Calculated properties

## MgCdZn₃S₅ [R3m]
BEEF-vdW results
cell volume (hexagonal axes): 665.7 Å³
number of formula units Z: 3

## cubic TiO
LAK results
volume of the unit cell (8 atoms): 80.45 Å³
volume per atom: 10.06 Å³